DFT results

We ran r²SCAN on ScTiB4 [P6/mmm] and found that its D(E) averaged from about 0.2 eV below to about 0.2 eV above EF is 0.245 states/eV per atom, its direction-averaged Drude plasma frequency is 5.345 eV, its ħω_p,ab is 5.437 eV, its free-carrier plasma energy in the c direction is 5.155 eV, its direction-averaged ρλ is 11.21 10⁻¹⁶ Ω m² and its in-plane ρλ product is 10.72 10⁻¹⁶ Ω m².
We ran r²SCAN on CrO3Zn [R-3, rhombohedral] and found that its D(E) averaged from about 0.2 eV below to about 0.2 eV above EF is 0.568 states/eV per atom, its spin polarization P close to the Fermi level is 100 % and its max. atomic spin moment ms is 1.939 μ_B.